Computed values

According to r²SCAN+rVV10, TlCuTeSe3 in Cmcm has a permittivity at 633 nm (ε1) of 8.0 and a permittivity at 633 nm (ε2) of 23.
At the r²SCAN level, ScTaCoRu in F-43m shows a permittivity at 633 nm (ε1) of 11 and a permittivity at 633 nm (ε2) of 21.
At the r²SCAN level, Ag12 Ga1 Zn3 in P4/mmm shows a permittivity at 633 nm (ε1) of -18 and a permittivity at 633 nm (ε2) of 7.2.
At the r²SCAN level, B4 Mo3 V3 in Amm2 shows a permittivity at 633 nm (ε1) of 1.1 and a permittivity at 633 nm (ε2) of 29.